Computed values

PBEsol run on AgBa₃N (P6₃/mmc) finished: unit cell volume (10 atoms) = 324.7 Å³
r2SCAN+U+rVV10 run on Mn₃In₄Cl₁₀ (I4/mmm) finished: volume of the conventional unit cell (34 atoms) = 880.9 Å³
r2SCAN run on Pd₅B (C2/m) finished: volume of the conventional unit cell (24 atoms) = 332.6 Å³, volume per atom = 13.86 Å³
r2SCAN+U run on VTcCl₄F₂ (C2/m) finished: cell volume V = 336.5 Å³, number of atoms in the cell = 16, volume per atom = 21.03 Å³
r2SCAN run on CsTlCu₂Br₄ (I222) finished: volume of the conventional unit cell (16 atoms) = 557.8 Å³
r2SCAN run on BeCdSe2 (Pmc21) finished: cell volume = 179.2 Å³, number of atoms in the cell = 8
r2SCAN run on IrPtSb₃ (R3̄) finished: volume of the unit cell (hexagonal axes, Z = 6) = 678.3 Å³, volume per atom = 22.61 Å³
r2SCAN run on Ho5Zr3Ir2Al2 (F-43m) finished: unit cell volume (Z = 8) = 2243 Å³
r2SCAN run on Mg₃Pd (Pmmn) finished: cell volume = 145.4 Å³, number of formula units Z = 2
PBE run on rock-salt AgCl finished: volume of the unit cell (8 atoms) = 176.7 Å³
revPBE run on Rb₄SnS₄ (P4̄3m) finished: volume of the conventional unit cell = 343.2 Å³, number of formula units Z = 1
r2SCAN run on ThIrPt₂ (P4/mmm) finished: cell volume V (Z = 1) = 73.20 Å³, volume per atom = 18.30 Å³
PET-OMat-S (machine-learned potential) run on Ti₄C₃N (R3̄m) finished: cell volume (hexagonal axes) = 241.2 Å³, number of formula units Z = 3
r2SCAN+U run on alpha-Na₂NpO₄ finished: unit cell volume (Z = 2) = 190.5 Å³
mBEEF run on C15 TaV₂ finished: conventional cell volume = 352.0 Å³, number of formula units Z = 8
LDA run on TlCdI3 (Cmcm) finished: conventional cell volume (20 atoms) = 667.9 Å³, volume per atom = 33.39 Å³
PET-MAD-S 1.6 (machine-learned potential) run on LiYRhSb (F4̄3m) finished: volume of the conventional unit cell = 292.6 Å³, number of formula units Z = 4
r2SCAN run on Ti₂Cu₂O (P3̄m1) finished: volume of the unit cell = 61.55 Å³, number of atoms in the cell = 5
r2SCAN+U run on SrCrAsO₆ (P312) finished: volume of the conventional unit cell = 113.0 Å³, number of formula units Z = 1
PBEsol run on Fe₃Co₂Pt (P3̄m1) finished: unit cell volume (Z = 1) = 71.52 Å³
r2SCAN run on Rh₂AuBe₃ (P4/mmm) finished: unit cell volume = 67.50 Å³, number of formula units Z = 1
TPSS run on TiZn (Cmmm) finished: unit-cell volume (Z = 2) = 59.56 Å³
PBEsol run on Hg₃As₂ (Pn3̄m) finished: unit cell volume (Z = 2) = 266.4 Å³, volume per atom = 26.64 Å³
r2SCAN+rVV10 run on Ba₅YSe₆ (C2/m) finished: volume of the conventional unit cell (Z = 2) = 799.2 Å³